* Rb2AgEuF6 (P-1): DFT (r2SCAN) Js 0.37 T
* Ru7B3 (P6_3mc, no. 186): DFT (r2SCAN) occupation n_4d per Ru atom 7.1, occupied Ru 4d band center relative to the Fermi level -3.38 eV, occupation n_2p per B atom 2.4, occupied B 2p band center relative to the Fermi level -4.94 eV
* TbCo3B2 (P6/mmm, no. 191): DFT (r2SCAN) net magnetic moment excluding 4f moments 0.00 μB per formula unit
* Cu2CrS4 (I-42m, no. 121): r²SCAN+rVV10 first-neighbor distance r(Cr–S) 2.12 Å, first-neighbor distance r(Cu–S) 2.25 Å